Simulation summary

When FeSnIrO6 (P-31c) is calculated with r²SCAN+U, the log moment slope with log volume is 0.21 and the hydrostatic bulk modulus is 179 GPa.
When Ti3InN (C2/m) is calculated with r²SCAN, the mean Bader charge (Ti) is 1.02 e, the mean Bader charge (In) is -1.05 e and the mean Bader charge (N) is -2.00 e.
We ran GGA-PBEsol on orthorhombic Cu3Ge and found that its bulk modulus is 149 GPa.
We ran r²SCAN on the (010) face of SrAlO(BO3) (Pccn) (O termination above Sr, O and B) and found that its filled surface states above valence top is 0.12 eV and its tensile surface stress averaged over directions is 0.0 N/m.
We ran r²SCAN on the (10-11) face of MgNi6Si6 (P6/mmm) (half a layer of Mg termination above Si) and found that its surface energy is 1.4 J/m².
When electrons as charge carriers in MgHfO3 (R-3) is calculated with r²SCAN + spin-orbit coupling, the highest power factor over relaxation time (300 K) is 34 ×10¹⁰ W/(m K² s), the highest power factor over relaxation time (600 K) is 43 ×10¹⁰ W/(m K² s) and the highest power factor over relaxation time (900 K) is 45 ×10¹⁰ W/(m K² s).
We ran r²SCAN on CaAgP (P-62m) and found that its bulk modulus is 73 GPa.
We ran r²SCAN+rVV10 on Ba6SbP2Cl3 (C2/m) and found that its nearest neighbours (Ba–P) is 3.18 Å, its nearest neighbours (Ba–Cl) is 3.27 Å and its nearest neighbours (Ba–Sb) is 3.34 Å.
When Ho2ScRu2Si3 (Cmcm) is calculated with r²SCAN, the mean energy of a set of vacancies is 2.60 eV.
When Na5YbTaP4 (Cc) is calculated with r²SCAN, the electrons per atom (filled shells, Yb 5d) is 1.7, the electrons per atom (filled shells, Yb 4f) is 13.8, the band centre from the valence band top (filled shells, Yb 4f) is -0.07 eV, the electrons per atom (filled shells, Ta 5d) is 3.9, the electrons per atom (filled shells, P 3p) is 4.2 and the band centre from the valence band top (filled shells, P 3p) is -2.81 eV.
We ran r²SCAN on SrIn2N2 (P63/mmc) (at 600 K) and found that its lattice thermal conductivity within one 100 nm grain (a) is 5.4 W/(m K), its lattice thermal conductivity within one 100 nm grain (b) is 5.4 W/(m K) and its lattice thermal conductivity within one 100 nm grain (c) is 3.2 W/(m K).
When SnSb (Cmcm) is calculated with r²SCAN+rVV10, the electrons per atom (filled shells, Sb 5p) is 3.3 and the band centre from the Fermi level (filled shells, Sb 5p) is -2.96 eV.
When the Mg vacancy (V_{Mg}) in CaMgGe (Pnma) (in the growth environment that most promotes this defect) is calculated with r²SCAN with HSE06 band edges, the formation energy with Fermi level in mid gap is 0.88 eV.
We ran B3LYP on CeRh3 (Pm-3m) and found that its magnetic moment is 0.0 μB per atom.
We ran r²SCAN+rVV10 on a film of antifluorite K2Te (111) on trigonal ZrS2 (0001) and found that its work of separation is 0.298 J/m², its shortest distance across is 3.09 Å and its interface dipole is -1.99 eV.
We ran r²SCAN on Sc4IrAu2Zn (R-3m) and found that its states at Fermi level with spin-orbit coupling is 0.63 per eV per atom.